compound	symmetry	theory	result
barium rhodium bromide Ba5RhBr5	C2/m, monoclinic	r2SCAN+rVV10	average QTAIM charge of Ba 1.29 e; average QTAIM charge of Rh -2.24 e; average QTAIM charge of Br -0.84 e
intermetallic TiRhPdCu	F-43m, cubic	r²SCAN	average QTAIM charge of Ti 1.55 e; average QTAIM charge of Rh -0.82 e; average QTAIM charge of Pd -0.74 e; average QTAIM charge of Cu 0.01 e
Li3Pa2PuSe6	C2/m	r²SCAN	average QTAIM charge of Li 0.91 e; average QTAIM charge of Pa 1.90 e; average QTAIM charge of Pu 1.51 e; average QTAIM charge of Se -1.34 e
cesium strontium yttrium bromide CsSrYBr6	P-31c, trigonal	r2SCAN+rVV10	average QTAIM charge of Cs 0.87 e; average QTAIM charge of Sr 1.59 e; average QTAIM charge of Y 2.10 e; average QTAIM charge of Br -0.76 e
C3H5N2O4PZn	P2_1/c, monoclinic	r2SCAN+rVV10	average QTAIM charge of Zn 1.37 e; average QTAIM charge of C 0.62 e; average QTAIM charge of P 3.88 e; average QTAIM charge of O -1.51 e; average QTAIM charge of N -1.35 e; average QTAIM charge of H 0.33 e
Fe3Si	P63/mmc	r²SCAN	average QTAIM charge of Fe 0.11 e; average QTAIM charge of Si -0.33 e
cesium actinium platinum oxide CsAc2PtO5	P4/mbm, tetragonal	r²SCAN	average QTAIM charge of Cs 0.81 e; average QTAIM charge of Pt 1.03 e; average QTAIM charge of Ac 2.25 e; average QTAIM charge of O -1.27 e
Sc5Si2Sb	I4/mcm, tetragonal	r²SCAN	average QTAIM charge of Sc 1.29 e; average QTAIM charge of Si -2.10 e; average QTAIM charge of Sb -2.26 e
strontium aluminum zirconium oxide Sr3Al2ZrO9	P-3m1, trigonal	r²SCAN	average QTAIM charge of Sr 1.62 e; average QTAIM charge of Al 2.60 e; average QTAIM charge of Zr 2.61 e; average QTAIM charge of O -1.41 e
intermetallic Sc2ZrZn	P4/mmm, tetragonal	r²SCAN	average QTAIM charge of Sc 1.24 e; average QTAIM charge of Zr -0.96 e; average QTAIM charge of Zn -1.52 e